Simulation summary

crystal & space group & method & result \\
\hline
NiLa$_{2}$ & Cmcm, orthorhombic & r2SCAN meta-GGA & unscreened Drude ħω_p 3.54 eV; lowest of the three principal unscreened plasma energies 3.21 eV; lowest plasmon frequency 10.70 eV; −Re(ε)/Im(ε) at a wavelength of 633 nm 0.41; solar absorptance of an opaque sample 35 %; VLT (10 nm film) 25 % \\
Ti3Pt2Si3 & Cmcm & r2SCAN meta-GGA & unscreened Drude ħω_p 2.80 eV; lowest of the three principal unscreened plasma energies 2.54 eV; lowest plasmon frequency 18.84 eV; solar absorptance of an opaque sample 46 %; VLT (10 nm film) 25 %; hyperbolic bandwidth 0.00 eV \\
CuGa3 & Immm & r2SCAN meta-GGA & unscreened Drude ħω_p 7.44 eV; lowest of the three principal unscreened plasma energies 6.74 eV; lowest plasmon frequency 14.27 eV; −Re(ε)/Im(ε) at a wavelength of 633 nm 0.50; solar absorptance of an opaque sample 20 %; VLT (10 nm film) 10 % \\
CuAg8 & P-31m & r2SCAN meta-GGA & unscreened Drude ħω_p 8.75 eV; lowest of the three principal unscreened plasma energies 8.46 eV; −Re(ε)/Im(ε) at a wavelength of 633 nm 14; solar absorptance of an opaque sample 10 %; VLT (10 nm film) 60 %; hyperbolic bandwidth 0.00 eV \\
Hf2Pd9Bi & P4/mmm & r2SCAN meta-GGA & unscreened Drude ħω_p 2.53 eV; lowest of the three principal unscreened plasma energies 1.63 eV; solar absorptance of an opaque sample 43 %; VLT (10 nm film) 12 %; hyperbolic bandwidth 0.00 eV; average interband dielectric loss factor ε″ over the 800–2500 nm band 28 \\
SnGa$_{3}$Zn & P2$_{1}$/m, monoclinic & r2SCAN meta-GGA & unscreened Drude ħω_p 6.41 eV; lowest of the three principal unscreened plasma energies 5.16 eV; lowest plasmon frequency 13.47 eV; −Re(ε)/Im(ε) at a wavelength of 633 nm 1.2; solar absorptance of an opaque sample 18 %; VLT (10 nm film) 11 % \\
Al$_{5}$PdTi & P4/mmm, tetragonal & r2SCAN meta-GGA & unscreened Drude ħω_p 4.38 eV; lowest of the three principal unscreened plasma energies 3.01 eV; lowest plasmon frequency 16.51 eV; solar absorptance of an opaque sample 45 %; VLT (10 nm film) 25 %; hyperbolic bandwidth 0.00 eV \\
AuPdSr$_{2}$N & P4/mmm, tetragonal & r2SCAN meta-GGA & unscreened Drude ħω_p 3.24 eV; lowest of the three principal unscreened plasma energies 2.50 eV; lowest plasmon frequency 9.42 eV; solar absorptance of an opaque sample 54 %; VLT (10 nm film) 47 %; hyperbolic bandwidth 0.65 eV \\
CuPd$_{4}$Sb & Cmmm, orthorhombic & r2SCAN meta-GGA & unscreened Drude ħω_p 5.94 eV; lowest of the three principal unscreened plasma energies 5.80 eV; −Re(ε)/Im(ε) at a wavelength of 633 nm 0.55; solar absorptance of an opaque sample 35 %; VLT (10 nm film) 33 %; hyperbolic bandwidth 0.00 eV \\
CaRu2B2 & C2/c & r2SCAN meta-GGA & unscreened Drude ħω_p 2.39 eV; lowest of the three principal unscreened plasma energies 2.07 eV; lowest plasmon frequency 13.50 eV; solar absorptance of an opaque sample 50 %; VLT (10 nm film) 30 %; hyperbolic bandwidth 0.00 eV \\
AuPdSe$_{4}$ & P2/m, monoclinic & r2SCAN meta-GGA & unscreened Drude ħω_p 3.41 eV; lowest of the three principal unscreened plasma energies 2.56 eV; solar absorptance of an opaque sample 51 %; VLT (10 nm film) 31 %; average interband dielectric loss factor ε″ over the 800–2500 nm band 19 \\
Pd$_{6}$Ba$_{2}$GeTe & C2/m, monoclinic & r2SCAN meta-GGA & unscreened Drude ħω_p 2.61 eV; lowest of the three principal unscreened plasma energies 2.35 eV; lowest plasmon frequency 21.25 eV; solar absorptance of an opaque sample 52 %; VLT (10 nm film) 28 %; hyperbolic bandwidth 0.00 eV \\
AlZn$_{3}$Rh$_{4}$ & P4/mmm, tetragonal & r2SCAN meta-GGA & unscreened Drude ħω_p 6.23 eV; lowest of the three principal unscreened plasma energies 5.36 eV; lowest plasmon frequency 19.59 eV; −Re(ε)/Im(ε) at a wavelength of 633 nm 0.04; solar absorptance of an opaque sample 38 %; VLT (10 nm film) 30 % \\
PdNiHf & I4mm, tetragonal & r2SCAN meta-GGA & unscreened Drude ħω_p 4.72 eV; lowest of the three principal unscreened plasma energies 3.57 eV; lowest plasmon frequency 11.55 eV; solar absorptance of an opaque sample 50 %; VLT (10 nm film) 39 %; hyperbolic bandwidth 0.00 eV \\
Cr2CAs & R-3m & r2SCAN meta-GGA & unscreened Drude ħω_p 2.88 eV; lowest of the three principal unscreened plasma energies 1.86 eV; lowest plasmon frequency 21.55 eV; solar absorptance of an opaque sample 45 %; VLT (10 nm film) 18 %; hyperbolic bandwidth 0.00 eV \\
Ir$_{2}$RhMg$_{8}$ & Immm, orthorhombic & r2SCAN meta-GGA & unscreened Drude ħω_p 4.41 eV; lowest of the three principal unscreened plasma energies 3.37 eV; lowest plasmon frequency 13.07 eV; −Re(ε)/Im(ε) at a wavelength of 633 nm 0.32; solar absorptance of an opaque sample 38 %; VLT (10 nm film) 26 % \\
IrRhTi$_{4}$ & C2/m, monoclinic & r2SCAN meta-GGA & unscreened Drude ħω_p 3.88 eV; lowest of the three principal unscreened plasma energies 3.17 eV; lowest plasmon frequency 11.48 eV; solar absorptance of an opaque sample 40 %; VLT (10 nm film) 13 %; hyperbolic bandwidth 0.00 eV \\
LaAgSn2 & Cmcm & r2SCAN meta-GGA & unscreened Drude ħω_p 3.52 eV; lowest of the three principal unscreened plasma energies 3.47 eV; lowest plasmon frequency 12.26 eV; solar absorptance of an opaque sample 42 %; VLT (10 nm film) 22 %; hyperbolic bandwidth 0.00 eV \\
SnGaSc$_{2}$ & P2$_{1}$/m, monoclinic & r2SCAN meta-GGA & unscreened Drude ħω_p 3.51 eV; lowest of the three principal unscreened plasma energies 2.41 eV; lowest plasmon frequency 14.10 eV; solar absorptance of an opaque sample 51 %; VLT (10 nm film) 30 %; hyperbolic bandwidth 0.00 eV \\
W7Cr & R-3m & r2SCAN meta-GGA & unscreened Drude ħω_p 6.44 eV; lowest plasmon frequency 10.48 eV; solar absorptance of an opaque sample 38 %; VLT (10 nm film) 16 %; hyperbolic bandwidth 0.00 eV; average interband dielectric loss factor ε″ over the 800–2500 nm band 26 \\
Zn$_{2}$AgPt$_{9}$ & P4/mmm, tetragonal & r2SCAN meta-GGA & unscreened Drude ħω_p 5.22 eV; lowest of the three principal unscreened plasma energies 5.10 eV; −Re(ε)/Im(ε) at a wavelength of 633 nm 0.75; solar absorptance of an opaque sample 27 %; VLT (10 nm film) 21 %; hyperbolic bandwidth 0.00 eV \\
Ti$_{3}$Zr$_{2}$ScN$_{6}$ & C2/m, monoclinic & r2SCAN meta-GGA & unscreened Drude ħω_p 6.04 eV; lowest of the three principal unscreened plasma energies 5.73 eV; lowest plasmon frequency 14.96 eV; −Re(ε)/Im(ε) at a wavelength of 633 nm 2.9; solar absorptance of an opaque sample 27 %; VLT (10 nm film) 72 % \\
OsZrAs & P$\bar{6}$2m, hexagonal & r2SCAN meta-GGA & unscreened Drude ħω_p 3.05 eV; lowest of the three principal unscreened plasma energies 2.10 eV; lowest plasmon frequency 21.89 eV; solar absorptance of an opaque sample 47 %; VLT (10 nm film) 20 %; hyperbolic bandwidth 0.00 eV \\
SnPtRuMg & Pmmm, orthorhombic & r2SCAN meta-GGA & unscreened Drude ħω_p 4.22 eV; lowest of the three principal unscreened plasma energies 3.81 eV; lowest plasmon frequency 16.56 eV; solar absorptance of an opaque sample 47 %; VLT (10 nm film) 23 %; hyperbolic bandwidth 0.00 eV \\
Nb3Ni2Pt3 & Immm & r2SCAN meta-GGA & unscreened Drude ħω_p 4.39 eV; lowest of the three principal unscreened plasma energies 3.39 eV; lowest plasmon frequency 13.16 eV; −Re(ε)/Im(ε) at a wavelength of 633 nm 0.07; solar absorptance of an opaque sample 37 %; VLT (10 nm film) 15 % \\
PtLaAs & P6$_{3}$/mmc, hexagonal & r2SCAN meta-GGA & unscreened Drude ħω_p 1.60 eV; lowest of the three principal unscreened plasma energies 1.20 eV; lowest plasmon frequency 13.39 eV; solar absorptance of an opaque sample 55 %; VLT (10 nm film) 32 %; hyperbolic bandwidth 0.00 eV \\
NdMn2Si2 & I4/mmm & r2SCAN meta-GGA & unscreened Drude ħω_p 2.44 eV; lowest of the three principal unscreened plasma energies 2.21 eV; lowest plasmon frequency 15.48 eV; solar absorptance of an opaque sample 52 %; VLT (10 nm film) 21 %; hyperbolic bandwidth 0.00 eV \\
Pd$_{2}$Ca$_{3}$ & R$\bar{3}$, rhombohedral & r2SCAN meta-GGA & unscreened Drude ħω_p 2.69 eV; lowest of the three principal unscreened plasma energies 2.48 eV; lowest plasmon frequency 9.64 eV; −Re(ε)/Im(ε) at a wavelength of 633 nm 0.79; solar absorptance of an opaque sample 40 %; VLT (10 nm film) 46 % \\
Cu15AuZn4 & P4/mmm & r2SCAN meta-GGA & unscreened Drude ħω_p 7.73 eV; lowest of the three principal unscreened plasma energies 7.13 eV; lowest plasmon frequency 10.08 eV; −Re(ε)/Im(ε) at a wavelength of 633 nm 2.9; solar absorptance of an opaque sample 17 %; VLT (10 nm film) 46 % \\
Cu$_{4}$PtHf & F$\bar{4}$3m, cubic & r2SCAN meta-GGA & unscreened Drude ħω_p 3.12 eV; lowest plasmon frequency 1.61 eV; width of the transparency window above the plasmon 0.00 eV; solar absorptance of an opaque sample 42 %; VLT (10 nm film) 20 %; average interband dielectric loss factor ε″ over the 800–2500 nm band 40 \\
ZnPd$_{6}$Co & P4/mmm, tetragonal & r2SCAN meta-GGA & unscreened Drude ħω_p 5.64 eV; lowest of the three principal unscreened plasma energies 5.09 eV; −Re(ε)/Im(ε) at a wavelength of 633 nm 0.62; solar absorptance of an opaque sample 30 %; VLT (10 nm film) 22 %; hyperbolic bandwidth 0.00 eV \\
ZrNi2Cu & Pmmn & r2SCAN meta-GGA & unscreened Drude ħω_p 4.24 eV; lowest of the three principal unscreened plasma energies 3.02 eV; lowest plasmon frequency 14.73 eV; solar absorptance of an opaque sample 42 %; VLT (10 nm film) 19 %; hyperbolic bandwidth 0.00 eV \\